Q: What does r2SCAN give for Sc₂FeCoGa₄ in #6?
A: The Sc-3d N(EF) per eV per Sc atom is 0.52, the Fe-3d N(EF) per eV per Fe atom is 0.76, the Co-3d N(EF) per eV per Co atom is 0.63, the Ga-4s N(EF) per eV per Ga atom is 0.021 and the Ga-4p N(EF) per eV per Ga atom is 0.17.

Task: estimate the r²SCAN+U result for Ba₅V₅O₁₄ in #1.
Answer: Ba-5d N(EF) per eV per Ba atom 0.010, V-3d N(EF) per eV per V atom 0.13 and O-2p N(EF) per eV per O atom 0.019

Q: What does r2SCAN give for Ca₂FeIr₃Ga₄ in #115?
A: The Ca-3d N(EF) per eV per Ca atom is 0.20, the Fe-3d N(EF) per eV per Fe atom is 0.69, the Ir-5d N(EF) per eV per Ir atom is 0.37, the Ga-4s N(EF) per eV per Ga atom is 0.052 and the Ga-4p N(EF) per eV per Ga atom is 0.30.

Task: estimate the r²SCAN+rVV10 result for Ba₄TeSeI₂ in #10.
Answer: Ba-5d N(EF) per eV per Ba atom 0.83, Te-5s N(EF) per eV per Te atom 0.001, Te-5p N(EF) per eV per Te atom 0.048, Se-4p N(EF) per eV per Se atom 0.031 and I-5p N(EF) per eV per I atom 0.041

Q: What does r2SCAN give for MgFe₄Ge₆ in #121?
A: The Fe-3d N(EF) per eV per Fe atom is 0.26, the Ge-4s N(EF) per eV per Ge atom is 0.006 and the Ge-4p N(EF) per eV per Ge atom is 0.052.

Task: estimate the r²SCAN+rVV10 result for SnSbTe₂ in #123.
Answer: Sn-5s N(EF) per eV per Sn atom 0.054, Sn-5p N(EF) per eV per Sn atom 0.39, Sb-5s N(EF) per eV per Sb atom 0.023, Sb-5p N(EF) per eV per Sb atom 1.22, Te-5s N(EF) per eV per Te atom 0.075 and Te-5p N(EF) per eV per Te atom 0.21

Task: estimate the r²SCAN+U result for Ba₂AmMoO₆ in #12.
Answer: Ba-5d N(EF) per eV per Ba atom 0.002, Am-6d N(EF) per eV per Am atom 0.007, Am-5f N(EF) per eV per Am atom 0.23, Mo-4d N(EF) per eV per Mo atom 0.029 and O-2p N(EF) per eV per O atom 0.009

Task: estimate the r²SCAN+rVV10 result for EuAuSb in #194.
Answer: Eu-5d N(EF) per eV per Eu atom 0.18, Eu-4f N(EF) per eV per Eu atom 0.10, Au-5d N(EF) per eV per Au atom 0.026, Sb-5s N(EF) per eV per Sb atom 0.008 and Sb-5p N(EF) per eV per Sb atom 0.058